Computed values

With r2SCAN with hybrid band edges, we obtain for amorphous B0.6Si0.4O1.03N0.44 on 4H-SiC (remark: a learned potential made the glass; this method failed a lab check: barrier for electrons) a CBO (insulator − the semiconductor) of 3.712 eV.
With r2SCAN+rVV10 with HSE06 band edges, we obtain for cubic Ta(100) on top of cubic NaBr(100) (remark: this method failed a lab check: a barrier's change between two metals on one substrate) a φ_Bn of 0.82 eV and a φ_Bp of 4.51 eV.
With r2SCAN with HSE06 band edges, we obtain for the K/CdTe(001) interface (remark: this method failed a lab check: a barrier's change between two contacts on one III–V crystal; this method failed a lab check: a barrier's change between two nitrides or other such compounds on Si or Ge) a φ_Bn of 0.60 eV and a φ_Bp of 0.64 eV.
With r2SCAN with HSE06 band edges, we obtain for the NbSi2/GaN(0001) interface (remark: this method failed its lab check) a φ_Bn of 0.10 eV and a φ_Bp of 3.06 eV.